monoclinic lithium stannate in C2/c was studied in G0W0@r2SCAN, where its calculated E_g,dir − E_g (G0W0, no excitonic effects) equals 0.12 eV.